Simulation summary

Calculations on EuSe2 [I4/mcm] with HSE06 yield a magnetic moment of 7.00 μB per formula unit. With r2SCAN+rVV10, we obtain for tetragonal Ni2YLaTe5 [#99] a magnetic moment per formula unit of 0.00 μB. With r2SCAN+U, we obtain for rhombohedral NiAgAsO4 [#148] a magnetic moment of 0.00 μB per formula unit. With r²SCAN, we obtain for rhombohedral Bi2Ag3K3 [#166] a net magnetic moment per formula unit of 0.00 μB. With r²SCAN, we obtain for Sc4Rh7As6 [Im-3m] a magnetic moment per formula unit of 0.00 μB. Calculations on monoclinic V4FeMnO12 [#5] with r2SCAN+U yield a net moment of 9.0 μB/formula unit. Calculations on cubic HgTh2Te [#225] with r2SCAN+rVV10 yield a net magnetic moment per formula unit of 0.00 μB. Calculations on tetragonal AuUSb2 [#129] with HSE06 (remark: not the ground state) yield a magnetic moment of 2.80 μB per formula unit. With PBEsol, we obtain for orthorhombic Co3Mn [#47] (remark: doubtful; another spin order may be lower) a net moment of 1.26 μB per formula unit. With LDA, we obtain for NiAs-type TiSb [#194] a total spin moment of 0.00 μB per formula unit. With r2SCAN+rVV10, we obtain for tetragonal CdBiO2I [#107] a net magnetic moment of 0.00 μB per formula unit. With PBE, we obtain for VTaO4 [I-4m2] (remark: other calculations of this phase find no net moment) a magnetic moment per formula unit of 1.96 μB. With HSE06+D3, we obtain for TiBr2 [P-3m1] (remark: in its own antiferromagnetic order) a total spin moment of 0.00 μB per formula unit. Calculations on trigonal Zn7CdO8 [#156] with HSE06 yield a total spin moment of 0.00 μB per formula unit. With r²SCAN, we obtain for orthorhombic PtYSi2 [#63] a total magnetic moment of 0.00 μB/formula unit. Calculations on barium monoferrite (Fe2BaS4) with r²SCAN yield a magnetic moment of 0.00 μB/formula unit. With r²SCAN, we obtain for Na2HgO2 [I4/mmm] a magnetic moment per formula unit of 0.00 μB. Calculations on tetragonal Al3Cu2Si3P8 [#81] with r²SCAN yield a magnetic moment of 0.00 μB/formula unit. With r²SCAN, we obtain for orthorhombic ZnPdTi [#40] a magnetic moment per formula unit of 0.00 μB. Calculations on orthorhombic PtSbP [#29] with r²SCAN yield a total spin moment per formula unit of 0.00 μB. Calculations on Sr2Au(PO4)2 [C2/m] with r²SCAN yield a net magnetic moment of 0.00 μB per formula unit. With HSE06, we obtain for rhombohedral La2C3N6 [#167] a magnetic moment of 0.00 μB per formula unit. With HSEsol, we obtain for rhombohedral AlMnSbS [#160] (remark: not the ground state) a net magnetic moment per formula unit of 5.0 μB. Calculations on orthorhombic Co2V5B12 [#71] with PBE yield a magnetic moment of 0.00 μB/formula unit.